Compound & Symmetry & Case & Method & Result \\
\hline
β-TeO$_{2}$ & - & F$_\text{O}$ defect, site 8c at 0.21 0.08 0.67 & r²SCAN+rVV10 with HSE06 band edges & transition level above valence band (+1/-1) 2.52 eV; transition level below conduction band (+1/-1) 0.77 eV \\
Li$_{2}$WO$_{3}$(TeO$_{3}$) & P2$_{1}$/c, monoclinic & on the r2SCAN structure & evGW0 & calculated band gap 6.08 eV \\
HfIr$_{2}$ & I4$_{1}$/amd, tetragonal & - & r2SCAN meta-GGA & mean interband ε2 from 800 to 2500 nm 28 \\
defect chalcopyrite ZnGa$_{2}$Se$_{4}$ & - & Ga$_\text{Zn}$ defect, in the growth that favours it most & r²SCAN with HSE06 band edges & formation energy with Fermi level at valence band top (charge +1) -1.34 eV; formation energy with Fermi level at valence band top (charge 0) 1.06 eV; formation energy with Fermi level at valence band top (charge -1) 3.49 eV \\